DFT results

ScHf2Co (Pnma, #62) | DFT-r2SCAN | real permittivity ε′ at 633 nm 0.31 | absorptive part ε_2 of the complex permittivity for 633 nm light 24
GaCr(BO3)2 (R-3, #148) | r²SCAN+U | magnetic moment per atom 0.30 μB per atom
FeNi6Pt2 (C2/m, #12) | DFT-r2SCAN | plasma frequency 4.80 eV | root-mean-square Fermi velocity 3.52 ×10⁵ m/s | product of resistivity and mean free path 10.6 ×10⁻¹⁶ Ω m² | lowest free-carrier plasma energy 4.45 eV | maximum plasma frequency 5.12 eV | resistivity–mean free path product along the best axis 9.53 ×10⁻¹⁶ Ω m²
BaAuSe3 (P21/m, #11), p-type transport | r²SCAN + spin-orbit coupling (remark: The undoped crystal's own electrons and holes change the coefficient by 10 μV/K or more up to 10²¹ per cm³ at 300 K, up to 10²¹ at 600 K and up to 10²¹ at 900 K, and the second set's often at heavier doping and lower temperature too. Those values, of which some even have their sign reversed, hang on the overlap, and on giving electrons and holes the same relaxation time. r2SCAN can close a real gap. HSE06 gives these bands no gap) | Seebeck coefficient α for a doping density of 1e+18/cm³ at 900 K 1 μV K⁻¹ | Seebeck coefficient α for a doping density of 1e+19/cm³ at 900 K 1 μV K⁻¹ | Seebeck coefficient α for a doping density of 1e+20/cm³ at 900 K 0 μV K⁻¹ | Seebeck coefficient α for a doping density of 1e+21/cm³ at 900 K -14 μV K⁻¹
LaPd2AsP (P4/nmm, #129) | DFT-r2SCAN | 11 component of the elastic stiffness tensor in Voigt notation 173 GPa | 12 component of the elastic stiffness tensor in Voigt notation 86.4 GPa | 13 component of the elastic stiffness tensor in Voigt notation 106 GPa | 33 component of the elastic stiffness tensor in Voigt notation 176 GPa | 44 component of the elastic stiffness tensor in Voigt notation 56.7 GPa | 66 component of the elastic stiffness tensor in Voigt notation 33.3 GPa
InN (F-43m) | HSEsol | theoretical bandgap 0.42 eV; vs measured: band gap = 0.61 eV (zincblende, direct)
RbCeSe2 (R-3m, #166) | r²SCAN+rVV10 | square root of the per-axis mean-square displacement (MSD) of Rb at 0 K 0.052 Å | square root of the per-axis mean-square displacement (MSD) of Ce at 0 K 0.037 Å | square root of the per-axis mean-square displacement (MSD) of Se at 0 K 0.045 Å
K2TcI4Br2 (C2/m, #12) | r²SCAN+rVV10 | ΔH_f -1.02 eV/atom
Ag2CdGeTeSe3 (Cm, #8), substitutional F on the Te site, in the growth limit that most favours this defect | r²SCAN+rVV10 with HSE06 band edges (remark: further charges may be stable) | defect formation energy at mid-gap 1.04 eV
Fm-3m K2Te(111) on P-3m1 Ba5Nb4O15(0001) | r²SCAN+rVV10 with HSE06 band edges | hole barrier from K2Te into Ba5Nb4O15 2.74 eV | electron barrier from Ba5Nb4O15 into K2Te 1.43 eV
BaAl2Si2 (I4/mmm, #139) | DFT-r2SCAN | DOS at E_F 0.19 per eV per atom
Ti2Cu3 (Cmcm, #63), sheared by +4.5% between the [001] and [100] axes | mBEEF | theoretical bandgap 0.00 eV